Simulation summary

With PBEsol, we obtain for Sn2Ge5Si [P3m1] a cell volume of 202.2 Å³ and a number of formula units Z of 1. With PET-OMAD-S+D3(BJ) (machine-learned potential), we obtain for cuprite-type Au2O a volume of the conventional unit cell of 99.91 Å³ and a number of atoms in the cell of 6. With r²SCAN+rVV10, we obtain for Pt2In2Te5 [P63/mmc] a cell volume of 948.2 Å³ and a number of formula units Z of 4. With r2SCAN, we obtain for Nb3In [P4/mmm] a unit cell volume of 75.42 Å³ and a number of atoms in the cell of 4.